DFT results

With r2SCAN, we obtain for BaCoNiP2 in I-4m2 a unit-cell volume of 181.0 Å³ and a number of atoms in the cell of 10.
With r2SCAN+rVV10, we obtain for BiRh₃S₆ in Pnma a unit-cell volume (Z = 8) of 1454 Å³.
Calculations on LiPb in P6̄m2 with PBEsol yield a volume of the conventional unit cell (Z = 1) of 45.88 Å³ and a volume per atom of 22.94 Å³.
Calculations on AgAl₂CuNi₂ in Amm2 with PBE yield a volume of the unit cell of 187.7 Å³ and a number of atoms in the cell of 12.
With rev-vdW-DF2, we obtain for Al₂AsIn₄N₅ in P3m1 a cell volume of 189.1 Å³, a number of formula units Z of 1 and a volume per atom of 15.76 Å³.
Calculations on AlCa₂GaN₂ in P4mm with SCAN yield a unit-cell volume of 95.28 Å³, a number of formula units Z of 1 and a volume per atom of 15.88 Å³.
Calculations on O₄TiV in Cm with PET-OMat-S (machine-learned potential) yield a unit cell volume of 291.3 Å³, a number of formula units Z of 4 and a volume per atom of 12.14 Å³.
With r2SCAN, we obtain for LaRe2Si2 in I4/mmm a volume of the unit cell (10 atoms) of 182.9 Å³ and a volume per atom of 18.29 Å³.
Calculations on CdCl₃K in Pnma with r2SCAN yield a unit cell volume (20 atoms) of 518.6 Å³ and a volume per atom of 25.93 Å³.
Calculations on AlMnV in P3m1 with r2SCAN yield a unit cell volume of 41.16 Å³ and a number of atoms in the cell of 3.
Calculations on Ge₂LaPd₂ in I4/mmm with r2SCAN yield a volume of the unit cell of 194.7 Å³ and a number of formula units Z of 2.
With PBEsol, we obtain for Ca3FeRuS8 in R3m a unit cell volume (hexagonal axes, 39 atoms) of 809.1 Å³.
Calculations on InSn in Pm-3m with PBE yield a volume of the conventional unit cell of 55.72 Å³, a number of atoms in the cell of 2 and a volume per atom of 27.86 Å³.
Calculations on As₂Mo₂P in Imm2 with r2SCAN+D3(BJ)-ATM yield a unit cell volume (20 atoms) of 337.4 Å³ and a volume per atom of 16.87 Å³.
With r2SCAN+rVV10, we obtain for Ti4FeNi in Cmmm a unit cell volume (12 atoms) of 169.5 Å³ and a volume per atom of 14.12 Å³.
Calculations on Ca₃IrPt₂Sr₃ in P6̄2m with BEEF-vdW yield a unit cell volume (9 atoms) of 258.0 Å³.